Calculated properties

## SmHgW2O8 (P-1), U: 5, valence: 3
r2SCAN+U, with Sm³⁺ and U = 5 eV results
uppermost filled 4f level position calculated with r2SCAN + Hubbard U: -3.1 eV
position of the lowest unoccupied 4f level (r2SCAN+U): 2.9 eV